Calculated properties

Formula & Symmetry & Case & Method & Remark & Result \\
\hline
Mg₂OSe & Pmmn, orthorhombic & point defect V_{Se} & r2SCAN with HSE06 band edges & - & (2+/1+) thermodynamic transition level above the valence band edge 1.72 eV; (2+/1+) thermodynamic transition level below the conduction band edge 1.85 eV; (1+/0) thermodynamic transition level above the valence band edge 2.31 eV; (1+/0) thermodynamic transition level below the conduction band edge 1.26 eV; (0/1-) thermodynamic transition level above the valence band edge 3.56 eV; (0/1-) thermodynamic transition level below the conduction band edge 0.02 eV \\
GaAlO₃ & Pna2₁, orthorhombic & point defect V_{O}, position 4a, x/a = 0.15, y/b = 0.83, z/c = 0.82 & HSE & further charges may be stable & (2+/1+) thermodynamic transition level above the valence band edge 4.11 eV; (2+/1+) thermodynamic transition level below the conduction band edge 1.17 eV; (1+/0) thermodynamic transition level above the valence band edge 4.13 eV; (1+/0) thermodynamic transition level below the conduction band edge 1.15 eV \\
kyawthuite (BiSbO4) & C2/c & W on Sb's site & HSE & - & (1+/0) thermodynamic transition level above the valence band edge 3.34 eV; (1+/0) thermodynamic transition level below the conduction band edge 0.95 eV; (0/1-) thermodynamic transition level above the valence band edge 4.07 eV; (0/1-) thermodynamic transition level below the conduction band edge 0.23 eV; (1-/2-) thermodynamic transition level above the valence band edge 4.21 eV; (1-/2-) thermodynamic transition level below the conduction band edge 0.08 eV \\
ordered Mg₀.₅Zn₀.₅S & Pmc2₁, orthorhombic & point defect Fe_{Mg} & HSE & - & (1+/0) thermodynamic transition level above the valence band edge 0.97 eV; (1+/0) thermodynamic transition level below the conduction band edge 2.92 eV; (0/1-) thermodynamic transition level above the valence band edge 3.78 eV; (0/1-) thermodynamic transition level below the conduction band edge 0.10 eV \\
paratellurite (tellurium dioxide) & - & point defect N_{O} & r2SCAN with HSE06 band edges & - & (3+/2+) thermodynamic transition level above the valence band edge 1.05 eV; (3+/2+) thermodynamic transition level below the conduction band edge 3.11 eV \\
KTbS2 & R-3m & interstitial K & DD-RSH-CAM & 4f levels left out & (1+/0) thermodynamic transition level above the valence band edge 3.89 eV; (1+/0) thermodynamic transition level below the conduction band edge 0.06 eV \\
ThCl4 & I41/amd & La on Th's site & r2SCAN+rVV10 with HSE06 band edges & further charges may be stable & (0/1-) thermodynamic transition level above the valence band edge 1.22 eV; (0/1-) thermodynamic transition level below the conduction band edge 4.10 eV \\
La₃CuSiS₇ & P6₃, hexagonal & point defect V_{S}, Wyckoff site 6c, atomic coordinates 0.12, 0.59, 0.28 & r2SCAN with HSE06 band edges & further charges may be stable & (2+/0) thermodynamic transition level above the valence band edge 1.31 eV; (2+/0) thermodynamic transition level below the conduction band edge 1.36 eV \\
hexagonal boron nitride & - & Al_{B}-C_{N} pair & HSE & - & (1+/0) thermodynamic transition level above the valence band edge 0.85 eV; (1+/0) thermodynamic transition level below the conduction band edge 4.70 eV; (0/1-) thermodynamic transition level above the valence band edge 2.56 eV; (0/1-) thermodynamic transition level below the conduction band edge 2.99 eV \\
monoclinic hafnia & - & Ba_{Hf}-Liᵢ pair & r²SCAN & the host may rearrange around Ba_Hf–Li_i(+1) & (1+/1-) thermodynamic transition level above the valence band edge 0.62 eV \\
Zn₃TeS₂ & Cc, monoclinic & point defect Li_{Zn}, position 4a, x/a = 0.04, y/b = 0.24, z/c = 0.5 & r2SCAN with HSE06 band edges & further charges may be stable & (0/1-) thermodynamic transition level above the valence band edge 0.46 eV; (0/1-) thermodynamic transition level below the conduction band edge 2.11 eV \\
CsSmSiS₄ & P2₁2₁2₁, orthorhombic & point defect N_{S}, position 4a, x/a = 0.11, y/b = 0.25, z/c = 0.85 & DD-RSH-CAM & 4f levels left out & (1+/0) thermodynamic transition level above the valence band edge 1.46 eV; (1+/0) thermodynamic transition level below the conduction band edge 3.22 eV; (0/1-) thermodynamic transition level above the valence band edge 1.80 eV; (0/1-) thermodynamic transition level below the conduction band edge 2.87 eV \\
Sr₃Si₂As₄ & C2/c, monoclinic & point defect Te_{As}, 8f (0.24, 0.43, 0.25) & DD-RSH-CAM & - & (1+/0) thermodynamic transition level above the valence band edge 1.56 eV; (1+/0) thermodynamic transition level below the conduction band edge 0.03 eV \\
TbHo₃S₆ & P2₁/m, monoclinic & point defect Zr_{Ho}, 2e site (0.16, 0.25, 0.58) & HSE & 4f levels left out & (1+/0) thermodynamic transition level above the valence band edge 1.86 eV; (1+/0) thermodynamic transition level below the conduction band edge 0.04 eV \\
platinum dioxide & P6₃mc, hexagonal & point defect N_{O}, Wyck. 2b, frac. coords. 1/3 2/3 0.39 & HSE & - & (0/1-) thermodynamic transition level above the valence band edge 1.91 eV; (0/1-) thermodynamic transition level below the conduction band edge 1.13 eV \\
Bi₂S₆O₂₁ & P1̄, triclinic & point defect Sn_{Bi}, Wyckoff 2i, at 0.09 0.09 0.27 in direct coordinates & HSE & - & (1+/1-) thermodynamic transition level above the valence band edge 2.32 eV; (1+/1-) thermodynamic transition level below the conduction band edge 3.70 eV \\